Simulation summary

BaGa<sub>2</sub>SiS<sub>6</sub> [P1] | G0W0 with spin-orbit coupling | theoretical E<sub>g</sub>: 4.33 eV [experiment: BaGa2SiS6 (trigonal, R3): band gap = 3.75 eV]
La3Cu2Zn [Cmmm] | r2SCAN | theoretical E<sub>g</sub>: 0.00 eV
Rb2BaHg2Se4 [C2/m] | r2SCAN+rVV10 | theoretical E<sub>g</sub>: 1.13 eV
Ba<sub>2</sub>HfVO<sub>6</sub> [I4/mmm] | HSE06 | theoretical E<sub>g</sub>: 2.30 eV
Ag<sub>2</sub>MgGeS<sub>4</sub> [I-4] | HSE06 | theoretical E<sub>g</sub>: 2.45 eV
V<sub>4</sub>GaGe [P4/mmm] | HISS+SOC | theoretical E<sub>g</sub>: 0.00 eV
Cu2ZnGeTe2S2 [C2] | HSE06 | theoretical E<sub>g</sub>: 1.02 eV
Ca<sub>2</sub>FeIr<sub>3</sub>Ga<sub>4</sub> [P-4m2] | r2SCAN | theoretical E<sub>g</sub>: 0.00 eV
SiC [P6<sub>3</sub>] | GW (G0W0 from r2SCAN) | theoretical E<sub>g</sub>: 3.73 eV [experiment: SiC (6H, P63mc): band gap = 3.02 eV]
Bi<sub>14</sub>O<sub>20</sub>(SO<sub>4</sub>) [Cm] | r2SCAN | theoretical E<sub>g</sub>: 3.26 eV
C2H12B2N2 [P21/c], at 6 GPa | TASK | theoretical E<sub>g</sub>: 7.89 eV
Cu2ZrF8 [I222] | r2SCAN+U | theoretical E<sub>g</sub>: 3.52 eV